Simulation summary

Within r²SCAN, KAg3Te2 (space group C2/m, #12) is found to have an electronic permittivity by r2SCAN of 8.36.
monocalcium aluminate (space group C2, #5) was studied in r²SCAN, where its electronic permittivity by r2SCAN equals 2.77.
Within r²SCAN, Ag3PSe4 (space group Pmn21, #31) is found to have an electronic permittivity by r2SCAN of 8.21.
Within r²SCAN, P2H (space group C2/m, #12) is found to have an electronic permittivity by r2SCAN of 6.66.
Within r²SCAN, ZnBeS2 (space group R3m, #160) is found to have an electronic permittivity by r2SCAN of 5.18.
Na3Sr3Bi2P (space group P-62m, #189) was studied in r²SCAN, where its electronic permittivity by r2SCAN equals 8.30.
Within r²SCAN, Ca2Mg(CO3)3 (space group P212121, #19) is found to have an electronic permittivity by r2SCAN of 2.53.